Computed values

- Mg3Ba2F10 (C2/m, no. 12), n-type conduction: r²SCAN with spin–orbit coupling peak thermoelectric power factor per relaxation time at 300 K 3.0 ×10¹⁰ W/(m K² s), peak thermoelectric power factor per relaxation time at 600 K 8.1 ×10¹⁰ W/(m K² s), peak thermoelectric power factor per relaxation time at 900 K 14 ×10¹⁰ W/(m K² s)
- TiZr3N4(110) slab (Pm-3m, no. 221), terminated by half a layer of Zr2N2 over ZrTiN2: DFT-r2SCAN surface energy per unit area 2.1 J/m²